r²SCAN predicts that SrCaGa (space group Pnma) has a n(Ga 4s) per atom summed over filled states of 1.7, a centre of gravity of the occupied Ga 4s states with respect to the Fermi energy of -5.76 eV, a n(Ga 4p) per atom summed over filled states of 3.0 and a centre of gravity of the occupied Ga 4p states with respect to the Fermi energy of -1.25 eV.
r²SCAN predicts that Y2Mg2In (space group R-3m) has a L* of 76, a color coordinate a* of 2, a b* of 7 and a C* of 7.
GGA-PBEsol gives MgSnBi2 (space group I-42d) (remark: without LO-TO splitting) a maximum zone-center phonon frequency (no LO-TO splitting) of 230 cm-1.
r²SCAN predicts that ScTi3Sn2N2 (space group P3m1) has a reflectance at a wavelength of 450 nm of 46 %, a reflectance at a wavelength of 550 nm of 52 %, a reflectance at a wavelength of 633 nm of 52 % and a reflectance at a wavelength of 650 nm of 52 %.